According to rMGGAC, SrBiAsO6 (P312) has a calculated E_gap of 2.8 eV.
According to r²SCAN, monoclinic Nb6C5 (C2/m, no. 12) has an incompressibility of 249 GPa.
According to r²SCAN, Mo2TaB2 (P4/mbm, no. 127) has a Ta 5d contribution to N(E_F) in states per eV per Ta atom of 0.68, a Mo 4d contribution to N(E_F) in states per eV per Mo atom of 0.70 and a B 2p contribution to N(E_F) in states per eV per B atom of 0.12.
At the r²SCAN+D3(BJ) level, C13H16Ru (P-1, no. 2) (at 6 GPa) shows a lowest optical phonon frequency at Γ (imaginary shown as negative) of 67.21 cm-1.
At the r²SCAN level, Co4LaSi4 (I4/m, no. 87) shows a NN Co–Si separation of 2.26 angstrom and a NN La–Si separation of 3.12 angstrom.
According to r²SCAN, PbHf7O16 (P1) has a density of 10.46 g cm⁻³, an energy relative to the most stable decomposition products of 33 meV atom⁻¹ and an atomization energy per atom of 7.28 eV per atom.
According to r²SCAN, Ga2AgMg3 (P4/mmm, no. 123) has a reflectivity at 450 nm of 72 %, a reflectivity at 550 nm of 76 %, a reflectivity at 633 nm of 86 % and a reflectivity at 650 nm of 87 %.
At the r²SCAN+U+rVV10 and HSE06 level, Mn2Rb3Br7 (I4/mmm, no. 139) shows a total (electronic + ionic) dielectric constant of 9.
According to r²SCAN, InSc2B2 (Cmmm, no. 65) has a magnitude of C_Q(In) of 54.1 MHz, a highest zero-field quadrupole resonance frequency of the In nuclei of 8.69 MHz, a principal EFG component V_zz at the B site of 0.91 ×10²¹ V/m², an EFG asymmetry parameter η at the B site of 0.42, a magnitude of C_Q(B) of 0.891 MHz and a highest zero-field quadrupole resonance frequency of the B nuclei of 0.459 MHz.
At the r²SCAN+rVV10 level, InCuBi2Se5 (Cmc2_1, no. 36) shows a convex hull distance ΔE_hull of 69 meV atom⁻¹, an atomization energy per atom of 3.23 eV per atom, a density of 7.23 g cm⁻³ and an E_form (SOC) of -0.366 eV per atom.
According to r²SCAN with HSE06 band edges, a native O interstitial in NaPrSe2O8 (P-1, no. 2) has an unpaired electron number in the q = +2 state of 0.00, an unpaired electron number in the q = +1 state of 1, an unpaired electron number in the q = 0 state of 0.00, an unpaired electron number in the q = -1 state of 1 and an unpaired electron number in the q = -2 state of 0.00.
At the r²SCAN level, Nb3Ba4O10 (I4/mmm, no. 139) shows a square root of the per-axis mean-square displacement (MSD) of Ba at 298 K of 0.078 angstrom, a square root of the per-axis mean-square displacement (MSD) of Nb at 298 K of 0.054 angstrom and a square root of the per-axis mean-square displacement (MSD) of O at 298 K of 0.080 angstrom.
According to r²SCAN, GaHfB4 (Immm, no. 71) (using the AlGaB4 cell parameters) has an average nearest-neighbor distance ⟨d_NN⟩ of 1.968 angstrom and an average Hf-site bond length (12 nearest neighbors) of 2.426 angstrom.
According to r²SCAN, α-samarium metaborate has a number of 5d electrons per samarium atom in filled states of 1.1, a centroid of the occupied Sm 5d PDOS (E_VBM = 0) of -3.13 eV, a number of 2p electrons per boron atom in filled states of 1.1, a centroid of the occupied B 2p PDOS (E_VBM = 0) of -5.43 eV, a number of 2p electrons per oxygen atom in filled states of 4.9 and a centroid of the occupied O 2p PDOS (E_VBM = 0) of -3.18 eV.
According to r²SCAN+rVV10, MgSrI4 (P2/m, no. 10) has a convex hull distance ΔE_hull of 40 meV atom⁻¹, an atomization energy per atom of 3.14 eV per atom, a density of 4.32 g cm⁻³ and an E_form (SOC) of -1.526 eV per atom.
According to r²SCAN+rVV10, amorphous Ge50Sb15Sn5Te30 (remark: a learned potential made the glass; its conductivities tend to be high) has a Cahill–Pohl κ_min at 300 K of 0.36 W/mK, a Cahill–Pohl κ_min in the high-temperature limit of 0.37 W/mK, a longitudinal sound velocity v_l of 2.98 km s⁻¹ and a transverse acoustic velocity of 1.68 km s⁻¹.
According to GGA-PBEsol, WSr2O4 (I4/mmm, no. 139) (+2% isotropic strain within the (100) plane) has a mean atomic volume of 14 Å3/atom.
According to r²SCAN+rVV10, UAgTlSe4 (P-1, no. 2) has a magnetization M of 0.2 μB/atom.
According to r²SCAN, RhScSi (P-62m, no. 189) (remark: metallic, and in good metals electrons carry most of the heat) has a ratio of bulk modulus to shear modulus of 1.83, a longitudinal acoustic velocity of 6.73 km s⁻¹, a transverse wave speed c_T of 3.78 km s⁻¹, an average sound velocity of 4.21 km s⁻¹, a characteristic Debye temperature Θ of 501 K and a theoretical minimum κ_L of 1.3 W/mK.
According to r²SCAN, of the electrons alone, at long wavelengths, TiZr2GeO8 (I-42m, no. 121) has a birefringence δ of 0.002 and a refr. index of 2.352.
At the r²SCAN level, Ni3Dy4Ge(001) (Pmm2, no. 25) (remark: on the first side of (001), N next to Dy, H to Dy and Ni) shows an energy barrier for NH3 dissociation from the molecularly adsorbed state (r²SCAN) of 0.63 eV, an E_FS(NH3 dissociation, adjacent fragments, r²SCAN) of -1.96 eV and an energy of the NH3 dissociation transition state with the r2SCAN functional of -0.193 eV.
At the HSE06 level, Sn-site Sb in SnIn2MgAs4 (I-42m, no. 121) shows a (+/0) defect level above the top of the valence band of 0.92 eV and a (+/0) defect level below the bottom of the conduction band of 0.00 eV.
At the HSE06 level, Sn substituting for Pb in PbTi3O7 (P21/m) (1 in 4) shows a calculated largest spacing between adjacent energy levels near the Fermi level of 2.696 eV and a calculated occupied-unoccupied gap of 2.696 eV.
According to r²SCAN+rVV10, SnAg2LaSe4 (P2/m, no. 10) has an Ag 4d contribution to N(E_F) in states per eV per Ag atom of 0.056, a La 5d contribution to N(E_F) in states per eV per La atom of 0.12, a La 4f contribution to N(E_F) in states per eV per La atom of 0.023, a Sn 5s contribution to N(E_F) in states per eV per Sn atom of 0.31, a Sn 5p contribution to N(E_F) in states per eV per Sn atom of 0.053 and a Se 4p contribution to N(E_F) in states per eV per Se atom of 0.19.